DFT results

compound & space group & theory & result \\
\hline
Ti2Co3Si & R-3m & DFT (r2SCAN) & magnetic moment 0.00 μB/formula unit \\
Ga2Pu & P6/mmm, hexagonal & PBEsol+SOC & total magnetization 4.99 μB per formula unit \\